Within r2SCAN+rVV10, a (001) slab of Ge₂SeS (P2₁/m) (Ge-terminated, with S beneath) is found to have a cleavage energy of 33.1 meV Å⁻² and a mean in-plane tensile surface stress of 0.0 N/m.
Within r2SCAN+rVV10, a (01-1) slab of Co(C₄H₆N₈)(N₃)₂ (P-1) (HN₃-terminated, with CHN₃ beneath) is found to have a cleavage energy of 24.3 meV Å⁻², an energy of occupied surface states above the valence band maximum of 0.28 eV and a mean in-plane tensile surface stress of 0.1 N/m.